LiMo3O8 (No. 12); r2SCAN+U; mean field temperature: 25 K; Curie Weiss temperature: -18 K
CaSnRuO6 (No. 163); r2SCAN meta-GGA; mean field temperature: 278 K; Curie Weiss temperature: 278 K; magnon bandwidth: 106 meV
Mn(C3H6O)2(SCN)2 (P-1); r2SCAN+rVV10; mean field temperature: 105 K; Curie Weiss temperature: -105 K; magnon bandwidth: 11 meV; fastest magnon speed: 9.4 km/s; slowest magnon speed: 0.35 km/s